SnGe2O6 [Ima2, No. 46] | rigid-ion Morse (force field) (remark: doubtful: it relaxed to a cell whose proportions differ from the given one's by over 8%) | lowest optical phonon at the zone centre (negative if imaginary): -30.83 cm⁻¹
SrCsCO3F [P-6m2, No. 187], biaxially strained by +0.75% in the (11-20) plane | r2SCAN meta-GGA | lowest optical phonon at the zone centre (negative if imaginary): 87.97 cm⁻¹ | mean electronic relative permittivity: 2.433 | long-wavelength refractive index (mean over directions): 1.560
Pd3Pt3GeSi2 [P-62m, No. 189] | DFT (PBEsol) | lowest optical phonon at the zone centre (negative if imaginary): 48.16 cm⁻¹
KH2I [P21/m, No. 11] | r2SCAN+D3(BJ) (remark: doubtful) | lowest optical phonon at the zone centre (negative if imaginary): -192.0 cm⁻¹